Na3La2(BO3)3 in Amm2
functional: r2SCAN
largest component of the Pockels tensor: 2.53 pm/V
maximum electro-optic figure of merit n³r: 13.1 pm/V
highest n³r normalized by the relative permittivity in the field direction: 1.04 pm/V